When Fe incorporated on the B sublattice in MgB7 [Imma] is calculated with r2SCAN, against HSE06's band edges, the defect's donor level, below the conduction-band bottom is 1.19 eV, the defect's acceptor level, above the valence-band top is 1.45 eV and the defect's deepest level, from the nearer band edge is 0.96 eV.